Simulation summary

K2HfCl4Br2 [I4/m, tetragonal]; PET-OMAD-S (machine-learned potential); unit cell volume 524.9 Å³; number of atoms in the cell 18
beta-MoSi2; DFT-LDA; unit cell volume (Z = 3) 117.1 Å³